| Compound | Symmetry | Theory | Remark | Result |
|---|---|---|---|---|
| Sn₃Ge₅C₂ | Imm2, orthorhombic | PET-OMAD-S (machine-learned potential) | - | unit-cell volume 417.4 Å³; number of formula units Z 2; volume per atom 20.87 Å³ |
| Zr₃NbPd₈ intermetallic | C2/m, monoclinic | HSE | - | unit-cell volume 402.2 Å³; number of formula units Z 2 |
| LuLiSSe | C2/m | r²SCAN | - | unit-cell volume 363.0 Å³; number of formula units Z 4 |
| AgCuS (silver copper sulfide) | Cmcm, orthorhombic | MACE-MPA-0 (machine-learned potential) | - | unit-cell volume 235.0 Å³; number of atoms in the cell 12 |
| barium ruthenium oxide Ba₃Ru₂O₉ | R-3m, rhombohedral | r²SCAN | - | unit-cell volume (hexagonal axes) 577.9 Å³; number of atoms in the cell 42 |
| Cs₂NaLiZn₂Se₄ | C222, orthorhombic | PET-OMat-S (machine-learned potential) | - | unit-cell volume 565.2 Å³; number of formula units Z 2 |
| tolbachite (copper(II) chloride) | - | optB88-vdW | - | unit-cell volume 131.3 Å³; number of formula units Z 2; volume per atom 21.89 Å³ |
| LaAu₅ intermetallic | F-43m, cubic | r²SCAN | - | unit-cell volume 489.4 Å³; number of formula units Z 4 |
| Heusler Co₂FeGe | - | SevenNet-l3i5 (machine-learned potential) | - | unit-cell volume (Z = 4) 188.6 Å³ |
| CoPt₂Fe intermetallic | P4/mmm, tetragonal | EAM (force field) | - | unit-cell volume (4 atoms) 51.43 Å³; volume per atom 12.86 Å³ |
| VMo₃S₇Se | P3m1, trigonal | r2SCAN+D3(BJ) | - | unit-cell volume (12 atoms) 216.9 Å³ |
| ZnTe | Pnma | r²SCAN | - | unit-cell volume 236.2 Å³; number of atoms in the cell 8 |
| GaAl₂B₂N₅ | R3m, rhombohedral | SevenNet-l3i5 (machine-learned potential) | - | unit-cell volume (hexagonal axes, 30 atoms) 268.7 Å³ |
| gallium chromium vanadium nitride GaCr₂VN₂ | P-6m2, hexagonal | r²SCAN | - | unit-cell volume (Z = 1) 63.12 Å³ |
| HfCrSi | Pnma | r²SCAN | - | unit-cell volume (Z = 4) 189.8 Å³; volume per atom 15.82 Å³ |
| Zn₂MoO₄(TeO₃) | P2₁, monoclinic | HSE | - | unit-cell volume (Z = 2) 321.2 Å³; volume per atom 14.60 Å³ |
| strontium hafnium palladium arsenide SrHfPdAs₂ | I-4m2, tetragonal | GGA-PBEsol | - | unit-cell volume 220.5 Å³; number of atoms in the cell 10 |
| ZnAl₂GeO₆ | P4/mmm, tetragonal | GGA-PBEsol | - | unit-cell volume (Z = 1) 103.9 Å³ |
| copper bismuth scandium selenide Cu₂BiScSe₄ | Fmm2, orthorhombic | GGA-PBEsol | - | unit-cell volume 808.4 Å³; number of formula units Z 4; volume per atom 25.26 Å³ |
| SrAg2Te2 | P-3m1 | GGA-PBEsol | - | unit-cell volume 140.2 Å³; number of atoms in the cell 5 |
| U₂Zr intermetallic | P6/mmm, hexagonal | HSE03 | - | unit-cell volume (Z = 1) 61.51 Å³ |
| Mn2Ta2O7 | Fd-3m | MACE-MPA-0 (machine-learned potential) | not the ground state | unit-cell volume (88 atoms) 1116 Å³ |
| niobium chromium aluminum carbide Nb₃CrAl₂C₂ | P3m1, trigonal | MS0 | - | unit-cell volume (8 atoms) 108.8 Å³ |
| AgAl5 | C2/m | GGA-PBEsol | - | unit-cell volume 195.6 Å³; number of formula units Z 2 |
| Ge6S2Se3Te | C2/m | GGA-PBEsol | - | unit-cell volume 520.4 Å³; number of atoms in the cell 24; volume per atom 21.68 Å³ |
| ZnHg₃SSeTe₂ | Cm, monoclinic | r²SCAN | - | unit-cell volume 474.0 Å³; number of formula units Z 2; volume per atom 29.63 Å³ |
| zinc nickel vanadium oxide ZnNi₂V₂O₈ | Cmce, orthorhombic | r2SCAN+rVV10 | - | unit-cell volume 550.4 Å³; number of formula units Z 4; volume per atom 10.59 Å³ |
| L12 TiZn₃ | Pm-3m, cubic | PET-OMat-S (machine-learned potential) | - | unit-cell volume (Z = 1) 60.21 Å³ |
| calcium magnesium nitride Ca₃MgN | Pm-3m, cubic | WC | - | unit-cell volume 122.0 Å³; number of atoms in the cell 5 |
| InGa₅N₅Sb | P3m1, trigonal | vdW-DF3-opt1 | - | unit-cell volume 176.8 Å³; number of atoms in the cell 12 |
| magnesium cadmium telluride MgCd₇Te₈ | I-42m, tetragonal | PET-OMAD-S (machine-learned potential) | - | unit-cell volume 1093 Å³; number of atoms in the cell 32; volume per atom 34.15 Å³ |
| SnSi₂Ge₃ | Imm2, orthorhombic | DFT-LDA | - | unit-cell volume (Z = 2) 273.2 Å³; volume per atom 22.77 Å³ |